| formula | method | remark | result |
|---|---|---|---|
| rhombohedral NaHoS<sub>2</sub>(10-14)/trigonal MgI<sub>2</sub>(01-11) junction | r2SCAN+rVV10 | - | work of separation W<sub>sep</sub> 0.506 J/m^2; shortest distance across the interface 2.52 angstrom; interface dipole (ID) -1.02 eV |
| In(101) on InTaO4(010) (wolframite structure) | r2SCAN+rVV10 | this method failed a lab check: a work of adhesion's change between two substrates | work of separation W<sub>sep</sub> 0.80 J/m^2; adhesion energy W<sub>ad</sub> (capped at twice the metal's surface energy) 0.80 J/m^2; wetting angle 57 deg |
| cubic GaN(110)/orthorhombic BaZnF<sub>4</sub>(110) junction | r2SCAN+rVV10 | - | work of separation W<sub>sep</sub> 1.31 J/m^2; shortest distance across the interface 1.95 angstrom; interface dipole (ID) -0.03 eV |
| AlF<sub>3</sub>(11−20) (rhombohedral trifluoride structure) with an Al(111) overlayer | r2SCAN+rVV10 | this method failed a lab check: a work of adhesion's change between two substrates | work of separation W<sub>sep</sub> 0.200 J/m^2; adhesion energy W<sub>ad</sub> (capped at twice the metal's surface energy) 0.198 J/m^2; wetting angle 144 deg |
| P21/c ZrO2(11-1) on P21/c Ba3As14(001) | r2SCAN+rVV10 | - | work of separation W<sub>sep</sub> 0.35 J/m^2; shortest distance across the interface 1.90 angstrom; interface dipole (ID) -0.19 eV |
| face-centered cubic Pt(100)/monoclinic Ag<sub>2</sub>ZnSiO<sub>4</sub>(010) junction | r2SCAN+rVV10 | this method failed a lab check: work of separation | work of separation W<sub>sep</sub> 1.86 J/m^2 |
| hexagonal C(0001)/cubic YPo(100) junction | r2SCAN+rVV10 | - | work of separation W<sub>sep</sub> 0.390 J/m^2; shortest distance across the interface 2.55 angstrom; contact potential across the interface 1.03 eV |
| trigonal CaZn<sub>2</sub>As<sub>2</sub>(0001)/hexagonal GaS(0001) junction | r2SCAN+rVV10 | - | work of separation W<sub>sep</sub> 0.284 J/m^2; shortest distance across the interface 2.99 angstrom; interface dipole (ID) 0.351 eV |
| LiYF<sub>4</sub>(101) (scheelite structure) with a Pt(111) overlayer | r2SCAN+rVV10 | this method failed a lab check: a work of adhesion's change between two substrates | work of separation W<sub>sep</sub> 0.48 J/m^2; adhesion energy W<sub>ad</sub> (capped at twice the metal's surface energy) 0.48 J/m^2; wetting angle 140 deg |
| tetragonal Pt<sub>2</sub>Si(100)/cubic NbO(100) junction | r2SCAN+rVV10 | - | work of separation W<sub>sep</sub> 3.72 J/m^2; shortest distance across the interface 2.63 angstrom; contact potential across the interface 1.87 eV |
| hexagonal ZrB<sub>2</sub>(11-20)/tetragonal Ti<sub>5</sub>Te<sub>4</sub>(110) junction | r2SCAN+rVV10 | - | work of separation W<sub>sep</sub> 1.95 J/m^2; shortest distance across the interface 2.29 angstrom; contact potential across the interface 0.34 eV |
| orthorhombic Rb<sub>2</sub>Se<sub>3</sub>(110)/SnSe(100) (Pnma) junction | r2SCAN+rVV10 | - | work of separation W<sub>sep</sub> 0.27 J/m^2; shortest distance across the interface 3.06 angstrom; interface dipole (ID) -0.73 eV |
| R-3c Ti2O3(01-12) on P-1 HfZrO4(001) [baddeleyite (001)] | r2SCAN+rVV10 | this method failed a lab check: work of separation | work of separation W<sub>sep</sub> 2.48 J/m^2 |
| cubic TiN(100)/cubic FeSi(100) junction | r2SCAN+rVV10 | this method failed a lab check: work of separation | work of separation W<sub>sep</sub> 3.36 J/m^2 |
| P4/mmm FeNi(001) on I4/mmm Ba2ZnN2(001) | r2SCAN+rVV10 | this method failed a lab check: work of separation | work of separation W<sub>sep</sub> 0.98 J/m^2 |
| cubic LaPb<sub>3</sub>(110)/body-centered cubic Ta(110) junction | r2SCAN+rVV10 | - | work of separation W<sub>sep</sub> 2.28 J/m^2; shortest distance across the interface 2.87 angstrom; contact potential across the interface -0.987 eV |
| monoclinic ZrO<sub>2</sub>(11-1)/cubic CsPbF<sub>3</sub>(100) junction | r2SCAN+rVV10 | - | work of separation W<sub>sep</sub> 0.97 J/m^2; shortest distance across the interface 2.08 angstrom; interface dipole (ID) 1.35 eV |
| rhombohedral MoS<sub>2</sub>(0001)/cubic CeO<sub>2</sub>(111) junction | r2SCAN+rVV10 | - | work of separation W<sub>sep</sub> 0.358 J/m^2; shortest distance across the interface 3.01 angstrom; interface dipole (ID) 0.0434 eV |
| R-3c Ti2O3(01-12) on P-4m2 Si3Ge(112) [diamond structure (110)] | r2SCAN+rVV10 | this method failed a lab check: work of separation | work of separation W<sub>sep</sub> 1.37 J/m^2 |
| P21/m HfTe3(001) on Fm-3m TiC(100) | r2SCAN+rVV10 | - | work of separation W<sub>sep</sub> 0.568 J/m^2; shortest distance across the interface 3.06 angstrom; contact potential across the interface 0.256 eV |
| ThO<sub>2</sub>(110) (fluorite structure) with a Sn(100) overlayer | r2SCAN+rVV10 | this method failed a lab check: a work of adhesion's change between two substrates | work of separation W<sub>sep</sub> 0.870 J/m^2; adhesion energy W<sub>ad</sub> (capped at twice the metal's surface energy) 0.865 J/m^2; wetting angle 62.8 deg |
| tetragonal K<sub>2</sub>HgO<sub>2</sub>(001)/rhombohedral CaCN<sub>2</sub>(01-12) junction | r2SCAN+rVV10 | - | work of separation W<sub>sep</sub> 0.35 J/m^2; shortest distance across the interface 2.39 angstrom; interface dipole (ID) -1.19 eV |
| D019 Ti<sub>3</sub>Al(0001)/orthorhombic Ru<sub>5</sub>Si<sub>3</sub>(100) junction | r2SCAN+rVV10 | - | work of separation W<sub>sep</sub> 5.16 J/m^2; shortest distance across the interface 2.30 angstrom; contact potential across the interface -0.30 eV |
| P21/m V2O5(001) on Fm-3m ZrO2(111) | r2SCAN+rVV10 | - | work of separation W<sub>sep</sub> 0.46 J/m^2; shortest distance across the interface 2.34 angstrom; interface dipole (ID) 0.14 eV |
| t-HfO<sub>2</sub>(101)/hexagonal MoS<sub>2</sub>(0001) junction | r2SCAN+rVV10 | - | work of separation W<sub>sep</sub> 0.36 J/m^2; shortest distance across the interface 2.92 angstrom; interface dipole (ID) 0.03 eV |
| W(110) on TiAl-ended Ti3AlN(111) (antiperovskite structure) | r2SCAN+rVV10 | - | work of separation W<sub>sep</sub> 5.81 J/m^2; adhesion energy W<sub>ad</sub> (capped at twice the metal's surface energy) 5.81 J/m^2; wetting angle 61.0 deg; interfacial separation 2.17 angstrom |
| orthorhombic LaYO<sub>3</sub>(110)/tetragonal BaCu<sub>2</sub>O<sub>2</sub>(100) junction | r2SCAN+rVV10 | - | work of separation W<sub>sep</sub> 1.24 J/m^2; shortest distance across the interface 1.99 angstrom; interface dipole (ID) -0.499 eV |
| C(111) (diamond structure) with a CuAu(101) overlayer | r2SCAN+rVV10 | this method failed its lab check | work of separation W<sub>sep</sub> 1.20 J/m^2; adhesion energy W<sub>ad</sub> (capped at twice the metal's surface energy) 1.20 J/m^2; wetting angle 98 deg |
| Fd-3m PrPt2(111) on Fm-3m SrF2(111) | r2SCAN+rVV10 | this method failed a lab check: work of separation | work of separation W<sub>sep</sub> 0.74 J/m^2 |
| cubic Cu<sub>3</sub>TaSe<sub>4</sub>(110)/α-CaF<sub>2</sub>(110) junction | r2SCAN+rVV10 | - | work of separation W<sub>sep</sub> 0.529 J/m^2; shortest distance across the interface 1.94 angstrom |
| orthorhombic InI(010)/cubic BaZrO<sub>3</sub>(100) junction | r2SCAN+rVV10 | - | work of separation W<sub>sep</sub> 0.547 J/m^2; shortest distance across the interface 2.55 angstrom; interface dipole (ID) 0.647 eV |
| hexagonal InN(10-10)/monoclinic ScAl<sub>3</sub>N<sub>4</sub>(010) [wurtzite (11-20)] junction | r2SCAN+rVV10 | - | work of separation W<sub>sep</sub> 2.02 J/m^2; shortest distance across the interface 1.92 angstrom; interface dipole (ID) 0.744 eV |